DFT results

## tetragonal ScHfZnCd (No. 99)
PET-OMat-S (machine-learned potential) results
conventional cell volume: 80.01 Å³
number of formula units Z: 1
volume per atom: 20.00 Å³

## Mg2SnSiN4 (I-4)
MACE-MPA-0+D3(BJ) (machine-learned potential) results
conventional cell volume: 196.8 Å³
number of formula units Z: 2

## trigonal InSiAsO6 (No. 163)
DFT-r2SCAN results
conventional cell volume (Z = 2): 179.3 Å³

## monoclinic MgCu2In2S5 (No. 8)
PET-OMAD-S+D3(BJ) (machine-learned potential) results
conventional cell volume (Z = 2): 409.3 Å³
volume per atom: 20.47 Å³

## tetragonal RbNaNi2F6 (No. 99)
r2SCAN+U results
conventional cell volume (10 atoms): 129.9 Å³
volume per atom: 12.99 Å³

## Lu5IrPb4 (P4/mcc)
DFT-r2SCAN results
conventional cell volume: 530.8 Å³
number of atoms in the cell: 20

## Ti3ZnN (Pm-3m)
DFT-PBEsol results
conventional cell volume: 66.90 Å³
number of formula units Z: 1

## monoclinic calcium metaborate (CaB2O4) (No. 4)
DFT-HSE06 results
conventional cell volume: 250.9 Å³
number of atoms in the cell: 28
volume per atom: 8.960 Å³

## orthorhombic SrO4Cl2 (No. 68)
vdW-DF-cx results
remark: doubtful: it relaxed to a cell whose proportions differ from the given one's by over 8%
conventional cell volume (Z = 4): 434.1 Å³

## trigonal GaSc4InN6 (No. 156)
DFT-PBEsol results
conventional cell volume: 133.0 Å³
number of formula units Z: 1
volume per atom: 11.09 Å³

## B2 rhodium aluminide
PET-OMat-S (machine-learned potential) results
conventional cell volume (2 atoms): 27.01 Å³

## trigonal vanadium disulfide (VS2) (No. 164)
vdW-DF-cx results
conventional cell volume: 49.67 Å³
number of atoms in the cell: 3